Computed values

Compound, Functional, Computed band gap of the first layer [eV]
Ge/Ge₁₋ₓSnₓ (x = 0.125) interface grown on Ge(001), HSE06 + spin-orbit coupling, 0.716